Formula & Space group & System & Theory & Remark & Result \\
\hline
Ba$_3$InP$_3$ (100) & Pnma, no. 62 & P termination above Ba & r2SCAN+rVV10 & - & calculated gap at face 0.84 eV \\
bilayer LiOH & - & - & r2SCAN+rVV10 & this method failed a lab check: normal stiffness & normal stiffness 62.7 GPa/nm \\
INTh & P4/nmm, no. 129 & Mn replacing Th ($\mathrm{Mn_{Th}}$) & r2SCAN+rVV10 with HSE06 band edges & further charges may be stable & zero phonon line (hole capture at charge -2) 2.79 eV; relaxation energy (hole capture at charge -2) 0.83 eV; mean phonon energy (hole capture at charge -2) 57 meV; lower bound on the Huang Rhys factor (hole capture at charge -2) 14.4; classical barrier to nonradiative capture (hole capture at charge -2) 1.17 eV; emission peak if radiative (hole capture at charge -2) 1.96 eV \\
F$_2$O$_4$Rb$_5$Tc & Amm2, no. 38 & - & r²SCAN & - & mean Bader charge (Rb) 0.86 e; mean Bader charge (Tc) 2.08 e; mean Bader charge (O) -1.16 e; mean Bader charge (F) -0.88 e \\
Sc4Zr3O12 & P1 & - & r²SCAN & - & mean Bader charge (Sc) 2.12 e; mean Bader charge (Zr) 2.67 e; mean Bader charge (O) -1.37 e \\
GdO$_2$Sc & R$\bar{3}$m, no. 166 & pressure: 4 GPa & SCAN+rVV10 & - & largest spin moment on one atom 6.837 μB \\
BiSn & Fmmm, no. 69 & - & r2SCAN+rVV10 & - & permittivity at 633 nm (ε1) -22; permittivity at 633 nm (ε2) 17 \\
F$_9$Ge$_3$Mo & Cc, no. 9 & - & r2SCAN+U & - & mean spins with what they induce (Mo) 3 μB \\
Ba2NiAs2 & C2/m & - & r2SCAN+rVV10 & - & bulk modulus 51 GPa \\
Ba$_2$Ga$_3$Pd$_4$Sn & P$\bar{4}$m2, no. 115 & - & r²SCAN & - & absorption of a small sphere in water (400 to 700 nm) 34 μm²/μm³; absorption of a small sphere in water (700 to 1350 nm) 4.3 μm²/μm³ \\
MnSe$_7$Y$_4$ & Cm, no. 8 & - & HSE06 & - & calculated least direct gap 1.76 eV \\
Cu$_2$PbTe$_3$ & Imm2, no. 44 & - & PBEsol & - & lowest optical phonon at the zone centre (negative if imaginary) 32.61 cm⁻¹ \\
AsCsH$_2$Zn$_2$ & Cmcm, no. 63 & - & r²SCAN & - & electrons per atom (filled shells, Cs 5p) 6.0; band centre from the valence band top (filled shells, Cs 5p) -8.79 eV; electrons per atom (filled shells, Zn 3d) 10; band centre from the valence band top (filled shells, Zn 3d) -6.97 eV; electrons per atom (filled shells, As 4s) 1.8; band centre from the valence band top (filled shells, As 4s) -9.57 eV \\
calcite-type BFeO$_3$ & R$\bar{3}$c, no. 167 & at T = 300 K & r2SCAN+U & - & median free path (heat carriers) 36 nm; median speed (heat carriers) 4.5 km/s; median lifetime (heat carriers) 7.2 ps \\
Mg$_2$PdSr$_2$ & C2/c, no. 15 & - & r²SCAN & - & quadrupole coupling size (Mg) 5.45 MHz; highest NQR line (Mg) 1.54 MHz; field gradient Vzz (Pd) -3.73 ×10²¹ V/m²; field gradient's asymmetry (Pd) 0.44; quadrupole coupling size (Pd) 59.5 MHz; highest NQR line (Pd) 17.2 MHz \\
Ag$_4$Ga$_2$Y$_3$ & C2/m, no. 12 & - & r²SCAN & - & states at the Fermi level per eV per atom of its element (Y 4d) 0.85; states at the Fermi level per eV per atom of its element (Ag 4d) 0.068; states at the Fermi level per eV per atom of its element (Ga 4s) 0.023; states at the Fermi level per eV per atom of its element (Ga 4p) 0.75 \\